Simulation summary

## AgHg2AlS4 [I-42m], (100) surface, 14.4 Å film
r2SCAN+SOC results
remark: doubtful: it includes the strain energy of another functional's geometry
surface energy: 0.39 J/m2

## Cu$_{4}$Se$_{5}$S(100) surface [Pmmn, No. 59]
r²SCAN results
surface energy: 0.28 J/m2

## PtHg [P4/mmm], (210) surface
r²SCAN results
surface energy: 0.87 J/m2

## TlCrGeSeS$_{3}$(001) surface [R$\bar{3}$, No. 148]
r²SCAN results
surface energy: 0.06 J/m2

## Mg$_{3}$La$_{3}$Ir$_{2}$Au(10$\bar{1}$0) surface [P$\bar{6}$2m, No. 189], 19.6 Å film
SOGGA results
remark: doubtful: it includes the strain energy of another functional's geometry
surface energy: 1.07 J/m2

## Hf$_{5}$NbIn$_{2}$(100) surface [I4/mmm, No. 139], 8.7 Å film
r²SCAN results
surface energy: 1.70 J/m2

## Au4Ag5In [C2/m], (100) surface, 7.2 Å film
SG4 results
remark: doubtful: it includes the strain energy of another functional's geometry
surface energy: 1.19 J/m2

## Rb5CuO2S [P4/mmm], (101) surface
r2SCAN+rVV10 results
surface energy: 0.32 J/m2

## HfIrZn(021) surface [Cmcm, No. 63]
r²SCAN results
surface energy: 1.91 J/m2

## Rb$_{2}$KAt$_{3}$(11$\bar{2}$0) surface [P$\bar{3}$m1, No. 164], 10.4 Å film
PET-MAD-S 1.6 (machine-learned potential) results
surface energy: 0.16 J/m2

## Ta$_{2}$CoB$_{2}$(310) surface [P4/mbm, No. 127]
GGA-PBEsol results
surface energy: 3.38 J/m2

## Ni3CuBe2 [P4/mmm], (110) surface, no spin
r2SCAN+rVV10 results
surface energy: 2.75 J/m2

## Y$_{7}$ScO$_{12}$(011) surface [C2/c, No. 15]
r²SCAN results
surface energy: 1.07 J/m2

## Ba$_{2}$LaNbO$_{6}$(111) surface [C2/m, No. 12], top layer O, then O and O
r²SCAN results
surface energy: 0.84 J/m2

## Co9Ga8Sb2 [P-1], (122) surface
r²SCAN results
surface energy: 1.21 J/m2

## Ba$_{2}$Pt$_{2}$Ag(001) surface [Immm, No. 71], top layer Ba, then Pt$_{2}$Ag
r²SCAN results
surface energy: 0.57 J/m2

## tungsten mononitride (WN) [P6$_{3}$mc, No. 186], (10$\bar{1}$0) slab
r²SCAN results
surface energy: 1.78 J/m2

## Ti$_{3}$MoGa$_{2}$(110) surface [P4/mmm, No. 123], 9.0 Å film
r2SCAN-L results
remark: doubtful: it includes the strain energy of another functional's geometry
surface energy: 1.81 J/m2

## GdPtP [P-6m2], (11-20) surface, 8.2 Å film
GGA-PBEsol results
surface energy: 1.56 J/m2

## InAlO$_{3}$(10$\bar{1}$2) surface [P6$_{3}$/mmc, No. 194]
r2SCAN+rVV10 results
surface energy: 1.69 J/m2

## Y$_{5}$CuGa$_{4}$(110) surface [P4/mmm, No. 123], 9.8 Å film
PET-MAD-S 1.6 (machine-learned potential) results
surface energy: 1.04 J/m2

## LiCr$_{4}$AlC$_{2}$(100) surface [Pmma, No. 51]
r²SCAN results
surface energy: 1.62 J/m2

## Na2HgSn [Cmcm], (111) surface
r²SCAN results
surface energy: 0.40 J/m2

## La$_{2}$InGa(110) surface [Fm$\bar{3}$m, No. 225], 13.5 Å film
PET-OMat-S (machine-learned potential) results
surface energy: 0.73 J/m2